Task: estimate the r2SCAN result for WTi2Mo2C5 (space group #160) (-3.6% biaxial strain in the (0001) plane, other dimensions held).
Answer: calculated band gap 0.00 eV

Task: estimate the PBEsol result for NiCuPb2 (space group #164).
Answer: calculated band gap 0.00 eV

Task: estimate the HSE06 result for Rb2KAl3F12 (space group #166).
Answer: calculated band gap 9.23 eV

Q: What does M06-SX give for In2Al4N5As (space group #156)?
A: The calculated band gap is 0.00 eV.

Q: What does HSE06 give for RuPtCuAl (space group #47)?
A: The calculated band gap is 0.00 eV.

Q: What does HSE06 give for Y6SnSe3S2 (space group #12)?
A: The calculated band gap is 0.00 eV.

Q: What does HSE06 give for NbTe2 (space group P63/mmc)?
A: The calculated band gap is 0.00 eV.
In the lab, NbTe2 (phase not stated) shows a band gap of 0 eV (metallic, no gap).

Task: estimate the evGW@r2SCAN result for ScGe2BiTe5 (space group #156).
Answer: calculated band gap 0.98 eV

Q: What does HSE06 give for KLi2LaI6 (space group #146)?
A: The calculated band gap is 4.44 eV.

Task: estimate the HSE06 result for Ce2PuZrN4 (space group #10).
Answer: calculated band gap 0.00 eV

Q: What does BEEF-vdW give for the (010) PtSbSe surface (space group #31) (5.2 Å film)?
A: The calculated band gap is 0.00 eV.

Q: What does TASK give for Y2ScInN4 (space group P4mm) (+1% biaxial strain in the (001) plane)?
A: The calculated band gap is 1.42 eV.

Task: estimate the HSE06 result for PbSi4O9 (space group #5).
Answer: calculated band gap 4.89 eV

Task: estimate the r2SCAN result for the (11-20) Cr2HfVN4 surface (space group #160) (4.5 Å film) (remark: doubtful: the gap is so narrow that the bands may be crossed or inverted).
Answer: calculated band gap 0.03 eV

Q: What does HSE06 give for barium zirconate (space group #74) (on the lattice of SrZrO3)?
A: The calculated band gap is 4.96 eV.
In experiments on unstrained BaZrO3 (cubic perovskite, Pm-3m), the band gap is 5.3 eV.

Task: estimate the r2SCAN+rVV10 result for Na3CuCl6 (space group R-3m).
Answer: calculated band gap 0.49 eV